Os<sub>3</sub>Si<sub>2</sub>Y (space group P6/mmm) / r²SCAN / total magnetic moment per formula unit 0.92 μB
AgDySb<sub>2</sub> (space group P4/nmm) / GGA-PBEsol (remark: other calculations of this phase find no net moment) / magnetic moment per formula unit 4.68 μB
Cl<sub>2</sub>F<sub>6</sub>K<sub>3</sub>Re (space group C2/m) / r²SCAN / total spin moment 2.00 μB per formula unit
Ba<sub>3</sub>N<sub>3</sub>Ru (space group P6<sub>3</sub>/m) / r²SCAN / magnetic moment 0.00 μB per formula unit
AgBr<sub>6</sub>Fr<sub>2</sub>Pu (space group Fm-3m) / r2SCAN+U / net moment per formula unit 5.0 μB
FeNbSi<sub>2</sub> (space group Pbam) / r²SCAN / magnetic moment 0.00 μB/formula unit
AuCrSe<sub>2</sub> (space group R-3m) / r²SCAN / net moment m per formula unit 0.00 Bohr magnetons
CuPbPd (space group Cmcm) / r²SCAN / net moment per formula unit 0.00 μB
FeMnNi<sub>6</sub> (space group P4/mmm) / DFT-LDA / net magnetic moment 9.04 μB/formula unit
AuGe<sub>2</sub>Ni (space group P-3m1) / r²SCAN / magnetic moment 0.00 μB/formula unit
UCuGa (space group P-62m) / GAM (remark: doubtful: it relaxed to a cell whose proportions differ from the given one's by over 8%; another spin order may be lower) / total magnetic moment 3.09 μB/formula unit
Co<sub>2</sub>Fe<sub>2</sub>MnPd (space group P4mm) / HSEsol (remark: another spin order may be lower) / total spin moment 14.31 μB per formula unit
AlHfV (space group Cm) / r²SCAN / net moment m per formula unit 0.42 Bohr magnetons
K2BaAuBO3 (space group P63/mmc) / r²SCAN / magnetic moment 0.00 μB per formula unit
La<sub>2</sub>LiSn<sub>4</sub> (space group Amm2) / r²SCAN / magnetic moment per formula unit 0.00 μB
KReI6 (space group P-1) / r2SCAN+rVV10 (remark: the magnetic order is undecided) / total spin moment per formula unit 2.03 μB
Cr<sub>2</sub>FeMn<sub>3</sub>O<sub>8</sub> (space group R-3m) / r²SCAN (remark: another spin order may be lower) / total magnetic moment 23.00 μB per formula unit
CoMn<sub>5</sub>N<sub>4</sub> (space group P4/mmm) / r²SCAN / total magnetic moment per formula unit 1.97 μB
MnSi (space group P4/mmm) / r²SCAN / total magnetic moment 0.00 μB per formula unit
Ni<sub>2</sub>NpSi<sub>2</sub> (space group I4/mmm) / OFR2 (remark: not the ground state) / total spin moment 3.6 μB per formula unit
TlBa2NbO6 (space group Fm-3m) / r²SCAN / magnetic moment 0.00 μB/formula unit
F<sub>6</sub>KNaV (space group F-43m) / GGA-PBE (remark: another spin order may be lower) / total spin moment per formula unit 1.00 μB
Na3BiV2O8 (space group P-3) / r²SCAN / magnetic moment 0.00 μB/formula unit
Fe<sub>2</sub>Li<sub>5</sub>Ni<sub>5</sub>O<sub>12</sub> (space group C2) / r²SCAN (remark: another spin order may be lower) / net moment m per formula unit 16.99 Bohr magnetons